Computed values

According to r2SCAN+U+rVV10, Rb2MnI6 [Fm-3m] has an interband contribution to ε2 at 0.5 eV of 18, an interband contribution to ε2 at 0.75 eV of 13, an interband contribution to ε2 at 1 eV of 7.1, an interband contribution to ε2 at 1.25 eV of 2.1, an interband contribution to ε2 at 1.5 eV of 1.2 and an interband contribution to ε2 at 2 eV of 0.83.

At the r2SCAN level, Ba2BiIrO6 [Fm-3m] shows an interband contribution to ε2 at 3 eV of 6.6 and an interband contribution to ε2 at 5 eV of 4.0.

According to r2SCAN, Sc6CSb2 [#225] has an interband contribution to ε2 at 3 eV of 11 and an interband contribution to ε2 at 5 eV of 10.

According to r2SCAN, Ga4La3Ge4 [#71] has an interband contribution to ε2 at 3 eV of 16 and an interband contribution to ε2 at 5 eV of 7.4.

According to r2SCAN+rVV10, GeP [R3m] has an interband contribution to ε2 at 3 eV of 8.1 and an interband contribution to ε2 at 5 eV of 14.

According to r2SCAN, Ag2La [#74] has an interband contribution to ε2 at 0.5 eV of 93, an interband contribution to ε2 at 0.75 eV of 47, an interband contribution to ε2 at 1 eV of 43, an interband contribution to ε2 at 1.25 eV of 34, an interband contribution to ε2 at 1.5 eV of 19 and an interband contribution to ε2 at 2 eV of 9.1.

At the r2SCAN level, Cu2AgAu [Cm] shows an interband contribution to ε2 at 3 eV of 6.3 and an interband contribution to ε2 at 5 eV of 4.4.

At the r2SCAN level, Cu2Sc5Sb [#140] shows an interband contribution to ε2 at 3 eV of 9.0 and an interband contribution to ε2 at 5 eV of 7.0.